Calculated properties

We ran the study of a defect (r2SCAN+rVV10, along one configuration coordinate) on a Fe atom occupying a B lattice site in h-BN and found that its full width at half maximum of the defect emission at room temperature is 0.55 eV and its defect electron-phonon coupling strength (Huang-Rhys S) is 4.9.